r²SCAN predicts that intermetallic Hf2WAg (space group No. 123) has a resistivity ρ at 300 K of 21.6 micro-ohm cm.
r²SCAN gives hafnium niobium nitride (HfNb5N6) (space group No. 187) a resistivity ρ at 300 K of 31.5 micro-ohm cm.
r²SCAN gives intermetallic MgCu2Ga3 (space group No. 71) a resistivity ρ at 300 K of 16.0 micro-ohm cm.
Experiment gives V2AlC (MAX phase) a resistivity of 25 μΩ cm (300 K, residual resistivity ratio 7.1). r²SCAN predicts that vanadium aluminum carbide (V2AlC) (space group No. 166) has a resistivity ρ at 300 K of 45.5 micro-ohm cm.
PBEsol gives copper nickel gold nitride (CuNi2AuN) (space group No. 123) a resistivity ρ at 300 K of 41.4 micro-ohm cm.
PBEsol + SOC predicts that intermetallic VWMo6 (space group No. 123) has a resistivity ρ at 300 K of 7.1 micro-ohm cm.
r²SCAN gives lanthanum silver silicide (LaAg2Si2) (space group No. 139) a resistivity ρ at 300 K of 15.0 micro-ohm cm.
PBEsol predicts that T′-phase La2CuO4 (biaxial ε_∥ = +2%, (001) plane) has a resistivity ρ at 300 K of 47.8 micro-ohm cm.
r²SCAN gives zirconium zinc nitride (Zr3Zn3N) (space group No. 227) a resistivity ρ at 300 K of 120.0 micro-ohm cm.
r²SCAN gives copper aluminum sulfide (Cu3AlS4) (space group No. 121) a resistivity ρ at 300 K of 38.9 micro-ohm cm.
PBEsol predicts that titanium nickel silicide (TiNi2Si) (space group No. 194) has a resistivity ρ at 300 K of 35.5 micro-ohm cm.